First-principles data

- Mg3ZnO4 in Pmmm: PBEsol cell volume V (8 atoms) 75.56 Å³, volume per atom 9.445 Å³
- half-Heusler ScPdSb: PBEsol cell volume V (12 atoms) 249.1 Å³
- PtVMoS6 in Cm: r²SCAN+rVV10 cell volume V (Z = 2) 320.3 Å³
- Si3GeTa2 in F222: r²SCAN cell volume V (24 atoms) 391.1 Å³
- Cs2BeMoO4 in I-4: r²SCAN cell volume V (16 atoms) 272.5 Å³
- TaTe4I in P-1: r²SCAN+D3(BJ) cell volume V 391.6 Å³, number of formula units Z 2
- LaRu2Zn2C in P4/mmm: r²SCAN+rVV10 cell volume V 93.87 Å³, number of atoms in the cell 6
- BaCo2SnN2 in Cmmm: r²SCAN cell volume V 481.2 Å³, number of formula units Z 4, volume per atom 20.05 Å³
- Cs3Dy2ScTe6 in C2/m: r²SCAN+rVV10 cell volume V 902.2 Å³, number of atoms in the cell 24
- HfNb2N in P4/nmm: r²SCAN cell volume V 120.7 Å³, number of formula units Z 2
- PbMnInCl5 in C2/c: r²SCAN+U+rVV10 cell volume V (Z = 4) 984.6 Å³
- CaF2-type cobalt disilicide: LDA cell volume V (Z = 4) 146.7 Å³
- CoV in Pm-3m: PBEsol cell volume V (Z = 1) 23.31 Å³
- ZrNbCN in P4/mmm: r²SCAN cell volume V (4 atoms) 46.76 Å³
- Ga4Al4P5As3 in Pmm2: PBEsol cell volume V 339.1 Å³, number of formula units Z 1
- Sc2Co in I4/mcm: r²SCAN cell volume V 222.1 Å³, number of atoms in the cell 12